{"compound": "Cu4InB6Se6", "space_group": "R-3", "system": "temperature: 400", "method": "DFT (r2SCAN)", "four-phonon scattering rate of heat-carrying phonons normalized to their total rate at 400 K (Boltzmann equation, r2SCAN functional) [%]": 14.2, "phonon MFP at 50% of cumulative κ_L at 400 K from the Boltzmann transport equation with r2SCAN [nm]": 17.6}
{"compound": "Al2NP", "space_group": "R3m", "method": "PET-MAD-S 1.6+D3(BJ) (machine-learned potential)", "mean atomic volume [Å3/atom]": 14.7}